DFT results

Compound  Space group  System  Theory  Remark  Result  measured
Al1 Nb1 V2  P4/mmm  -  DFT-r2SCAN  -  abs(C$_Q$) for V 3.50 MHz; highest ν$_{NQR}$(V) 0.722 MHz; principal component of the electric field gradient at the aluminum site 1.54 ×10²¹ V/m²; EFG asymmetry parameter η at the Al site 0.00; abs(C$_Q$) for Al 5.45 MHz; highest ν$_{NQR}$(Al) 1.64 MHz  -
Be1 Cd1 Se2  Cm  conduction-band electrons  r²SCAN+SOC  -  Seebeck coefficient α for a doping density of 1e+18/cm³ at 600 K -368 μV/K; Seebeck coefficient α for a doping density of 1e+19/cm³ at 600 K -183 μV/K; Seebeck coefficient α for a doping density of 1e+20/cm³ at 600 K -59 μV/K  -
Ce1 La2 N3  C2/c  -  DFT-r2SCAN  -  V/N 17.8 Å³/atom  -
Se2 Sn1  Pa$\bar{3}$  -  DFT-HSE06  doubtful  calculated energy band gap 0.26 eV  Se2 Sn1 (P-3m1): band gap = 1.05 eV (approximate value)